AuS2SeSn4 (space group P2/m, monoclinic) by r2SCAN -> ε′(633 nm) -4.0, ε2 at 633 nm 24